Computed values

* Ba15SrBi8Al8O48 [F-43m]: DFT-r2SCAN bulk elastic modulus 147 GPa
* rhombohedral Hg1 I3 Sb1 [R3̄]: r2SCAN+rVV10 volume 43.4 Å³ per atom
* rhombohedral intermetallic Ti₂Ni₃In₂ [R3̄m]: DFT-r2SCAN unscreened plasma frequency 1.72 eV, RMS Fermi velocity 1.95 ×10⁵ m/s, figure of merit ρ_0λ 36.4 ×10⁻¹⁶ Ω m², ω_p,min 1.65 eV, maximum Drude plasma frequency 1.87 eV, product of resistivity and electron mean free path along the most favourable axis 28.2 ×10⁻¹⁶ Ω m²
* tetragonal MgFeRhO₄ (magnesium iron rhodium oxide) [P4₁22], at 300 kelvin: r2SCAN+U upper cut-off frequency enclosing 50% of the integrated spectral thermal conductivity κ(ω) 71 cm^-1, upper cut-off frequency enclosing 90% of the integrated spectral thermal conductivity κ(ω) 132 cm^-1
* tetragonal PbZrO₄ (lead zirconium oxide) [I4₁/a], electrons: HSE06 with spin–orbit coupling maximum power factor divided by relaxation time at 900 K with a Seebeck coefficient magnitude of at least 100 μV/K 13 ×10¹⁰ W/(m K² s)
* tetragonal InAlP₂ (indium aluminum phosphide) [P4̄m2], interstitial H: the study of a defect (r2SCAN, against HSE06's band edges) E_form (mid-gap Fermi level, growth conditions favoring the defect) 1.96 eV
* simple cubic Po: r2SCAN+rVV10 interband imaginary permittivity ε″ at 3 eV 0.04, interband imaginary permittivity ε″ at 5 eV 0.04
* orthorhombic Br2 Ho1 Se2 Y1 [Pmm2]: DFT-HSE06 (remark: 4f levels left out) theoretical band gap E_g 3.19 eV
* gamma-InSe [R3m], at p = 1.5 GPa: evGW0@r2SCAN theoretical band gap E_g 1.36 eV [experiment: InSe (γ, R3m) at ambient pressure: band gap 1.25 eV (single crystal, 298 K, PL peak energy, exfoliated multilayer flake about 20 nm thick, photoluminescence)]
* NdH2I [R-3m]: r2SCAN+rVV10 enthalpy of formation -1.07 eV/atom
* triclinic Cs1 O8 Pt1 S2 [P1̄], at 300 kelvin: DFT-r2SCAN frequency ω at which the normalized cumulative κ_L of 100 nm grains reaches 90% 384 cm^-1
* LiMo2O4 [Imma]: r2SCAN+U theoretical band gap E_g 1.46 eV
* ScFeB2 [Pnma]: DFT-r2SCAN V_zz(Sc) -1.77 ×10²¹ V/m², Sc quadrupolar asymmetry parameter η_Q 0.71, Sc quadrupolar coupling magnitude 9.44 MHz, highest pure quadrupole resonance frequency of scandium 1.91 MHz, V_zz(Fe) 2.60 ×10²¹ V/m², Fe quadrupolar asymmetry parameter η_Q 0.35
* monoclinic Pt2 S1 Se5 V1 [Cm]: rev-vdW-DF2 net spin moment 0.12 Bohr magnetons per atom
* monoclinic Cs₄ZrO₄ (cesium zirconium oxide) [P2₁/c]: r2SCAN+rVV10 rms vibrational amplitude of Cs in the a direction at 298 K 0.148 Å, rms vibrational amplitude of Cs in the b direction at 298 K 0.160 Å, u_rms of Cs along c at 298 K 0.146 Å, rms vibrational amplitude of Zr in the a direction at 298 K 0.113 Å, rms vibrational amplitude of Zr in the b direction at 298 K 0.126 Å, u_rms of Zr along c at 298 K 0.114 Å
* monoclinic C₁₂H₁₀CuN₆S₂ [C2/c]: DFT-HSE06 max abs(m) in Cu atomic spheres 0.72 μB